MoCoP in #189 / r2SCAN / mean local plus induced spin moment per Co atom: 0.20 μB
NaCo2Mo2O10H3 in C2/m / r²SCAN+U / mean local plus induced spin moment per Co atom: 3 μB